Q: What does r2SCAN, against HSE06's band edges give for sodium substituting for calcium in K3Ca12Bi4Se3Br9 [No. 155]?
A: The defect's deepest level, from the nearer band edge is 0.29 eV, the defect's acceptor level, above the valence-band top is 0.29 eV, the defect's classical barrier to capture is 1.46 eV and the peak energy of the acceptor's emission is 1.59 eV.

Q: What does r2SCAN, against HSE06's band edges give for titanium substituting for bismuth in bismuth oxysulfide (Bi2O2S) [No. 58]?
A: The defect's deepest level, from the nearer band edge is 0.59 eV.

Task: estimate the a hydrogen-like model (on r2SCAN's band mass) result for an interstitial zinc atom in Cu2In2SeS3 [No. 5] (remark: a hydrogen-like estimate).
Answer: defect's deepest level, from the nearer band edge 0.04 eV